TiMo$_{3}$ in Fm$\bar{3}$m, No. 225 | r²SCAN | volume of the unit cell (16 atoms) 249.0 Å³
Lu$_{3}$Pt$_{2}$NiBi$_{3}$ in Imm2, No. 44 | PET-OMat-S+D3(BJ) (machine-learned potential) | volume of the unit cell (18 atoms) 411.9 Å³
Sn$_{3}$As$_{4}$ in P$\bar{4}$3m, No. 215 | revTPSS | volume of the unit cell 192.6 Å³ | number of formula units Z 1
cubic spinel germanium nitride | LAK | volume of the unit cell (56 atoms) 572.4 Å³ | volume per atom 10.22 Å³